{"formula": "rock-salt SiC", "sg": "Fm-3m", "xc": "r2SCAN+D3(BJ)", "volume of the conventional unit cell [Å³]": 64.53, "number of formula units Z": 4}
{"formula": "Y5IrAu4", "sg": "P4/mmm", "xc": "r2SCAN", "volume of the conventional unit cell [Å³]": 223.9, "number of formula units Z": 1, "volume per atom [Å³]": 22.39}